DFT results

r2SCAN gives IrY6O12 in R-3, no. 148 a cohesive energy with spin-orbit coupling of 6.68 eV/atom.
r2SCAN gives TaVO5 in P21/c a cohesive energy with spin-orbit coupling of 6.60 eV/atom.
r2SCAN gives IrLaO5 in P-1, no. 2 a cohesive energy with spin-orbit coupling of 5.15 eV/atom.
r2SCAN gives Rb2W2O3(O2)4·3H2O in P-1, no. 2 a cohesive energy with spin-orbit coupling of 4.29 eV/atom.
r2SCAN predicts that IrRb3O4 in I4/mmm, no. 139 has a cohesive energy with spin-orbit coupling of 3.87 eV/atom.
r2SCAN predicts that IrCoTiSi in F-43m, no. 216 has a cohesive energy with spin-orbit coupling of 5.87 eV/atom.